L21 AlAu2Mn; r2SCAN meta-GGA; density of states at the Fermi energy 0.36 per eV per atom